## Ti5Pd3 (P4/mmm), (110) surface, 10.2 Å film
DFT-HSE06 results
density of states within about 0.2 eV of the Fermi energy: 0.484 states/eV per atom